RbFeSi3O8 (P-1) / r2SCAN+U / Rb 4p orbital occupancy per atom: 6.0 / occupied Rb 4p band centre relative to the VBM: -8.28 eV / Fe 3d orbital occupancy per atom: 5.7 / occupied Fe 3d band centre relative to the VBM: -4.79 eV / Si 3p orbital occupancy per atom: 0.9 / occupied Si 3p band centre relative to the VBM: -4.61 eV
C3H5KN4O3S (P2_1/c, No. 14) / r2SCAN+rVV10 / N 2p orbital occupancy per atom: 3.2 / occupied N 2p band centre relative to the VBM: -4.10 eV / H 1s orbital occupancy per atom: 0.6 / occupied H 1s band centre relative to the VBM: -5.35 eV / S 3p orbital occupancy per atom: 1.4 / occupied S 3p band centre relative to the VBM: -5.61 eV
SnIr2RhMg2Y3 (Amm2, No. 38) / r2SCAN / Sn 5s orbital occupancy per atom: 1.4 / EF-referenced center of mass of the occupied Sn 5s partial DOS: -8.20 eV / Sn 5p orbital occupancy per atom: 2.9 / EF-referenced center of mass of the occupied Sn 5p partial DOS: -3.39 eV
Mn5TiP6O24 (P1, No. 1) / r2SCAN+U / O 2p orbital occupancy per atom: 5.1 / occupied O 2p band centre relative to the VBM: -3.79 eV